Crystal & Symmetry & Functional & Result \\
\hline
stannite Ag2ZnSiS4 & - & r2SCAN+rVV10 & unit cell volume 327.4 Å³; number of formula units Z 2 \\
BaSnGeSbAs & R3m & hybrid DFT (HSE06) & conventional cell volume (hexagonal axes, Z = 3) 446.8 Å³ \\